DFT results

MgNiCuIn in F-43m; DFT-r2SCAN; magnetic moment: 0.00 μB per formula unit
AsFe3Ni3Sb2 in P-6, No. 174; DFT-r2SCAN (remark: not the ground state); net magnetic moment: 8.14 μB/formula unit
AgSe2O5 in Pbcn; DFT-r2SCAN; total spin moment per formula unit: 0.00 μB
Sc2Co2Ga in Immm; DFT-r2SCAN; net moment per formula unit: 0.00 μB
sodium lithium molybdenum fluoride (Na2LiMoF6) in Fm-3m, No. 225; MS0 (remark: another spin order may be lower); total magnetic moment per formula unit: 3.0 μ_B
lithium manganese phosphide (LiMnP) in Pnma, No. 62; r2SCAN+rVV10; net magnetic moment: 0.00 μB per formula unit
vanadium tungsten carbide (VW3C4) in P63/mmc, No. 194; DFT-PBEsol; net moment: 0.00 μB/formula unit
MgP in Fm-3m; DFT-r2SCAN; magnetic moment per formula unit: 0.00 μB
K6Na3MnBi4 intermetallic in P63/mmc, No. 194; DFT-PBE; magnetic moment: 0.00 μB/formula unit
Cl6I2Mn3Na2 in R-3m, No. 166; r2SCAN+U+rVV10; magnetic moment: 0.00 μB per formula unit
manganese gallium germanide (Mn2GaGe) in I4mm, No. 107; DFT-PBEsol; total magnetic moment per formula unit: 0.00 μ_B
barium hafnium niobium oxide (Ba2HfNbO6) in P4/mmm, No. 123; r2SCAN+rVV10; magnetic moment: 0.92 μB per formula unit
Fe2PtNi intermetallic in P2/m, No. 10; RPBE (remark: another spin order may be lower); net magnetic moment: 6.58 μB per formula unit
TiVO4 in Cmmm; BLYP; total magnetic moment: 1.00 μB/formula unit
F5IPb3 in Pmn21, No. 31; DFT-PBE; total spin moment per formula unit: 0.00 μB
columbite MnNb2O6; DFT-HSE06 (remark: in its own antiferromagnetic order); magnetic moment: 0.00 μB/formula unit
strontium aluminum sulfide (SrAl2S4) in Cccm, No. 66; r2SCAN+rVV10; total magnetic moment: 0.00 μB/formula unit
SrBiSb in Cmmm; r2SCAN+rVV10; total magnetic moment: 0.00 μB per formula unit
HgLiNaS4Si in I-4, No. 82; r2SCAN+rVV10; total magnetic moment per formula unit: 0.00 μ_B
calcium rhodium palladium germanide (CaRhPdGe2) in I-4m2, No. 119; DFT-r2SCAN; total spin moment per formula unit: 0.00 μB
lead manganese oxide (Pb2MnO4) in P42/mbc, No. 135; DFT-r2SCAN; total spin moment per formula unit: 0.00 μB
rubidium praseodymium selenide (RbPrSe2) in R-3m, No. 166; PBEsol+U+SOC (remark: other calculations of this phase find no net moment); total spin moment: 1.92 μB per formula unit
Cu3Sn intermetallic in P63/mmc, No. 194; DFT-r2SCAN; net moment per formula unit: 0.00 μB
cerium telluride (Ce3Te4) in I-43d, No. 220; DFT-r2SCAN; total magnetic moment: 3.99 μB/formula unit
cesium uranium copper selenide (CsUCuSe3) in Cmcm, No. 63; SOGGA11; magnetic moment: 2.00 μB/formula unit
beta1-NiZn in P4/mmm; DFT-r2SCAN; net moment per formula unit: 0.00 μB
magnesium mercury fluoride (MgHgF4) in Cmc21, No. 36; r2SCAN+rVV10; total magnetic moment per formula unit: 0.00 μ_B
AuSbTe in P212121, No. 19; r2SCAN+rVV10; net moment: 0.00 μB/formula unit
cesium tin sulfide (Cs2SnS3) in C2/m, No. 12; r2SCANh; total magnetic moment per formula unit: 0.00 μ_B
Ir7PtBi6Sb3S7 in R3; r2SCAN+rVV10; magnetic moment: 0.00 μB per formula unit
CoRh2 intermetallic in Immm, No. 71; DFT-r2SCAN; net magnetic moment: 3.83 μB/formula unit
CoCrFe6Ni6Pt2 in Cm, No. 8; DFT-r2SCAN (remark: another spin order may be lower); magnetic moment per formula unit: 28.03 μB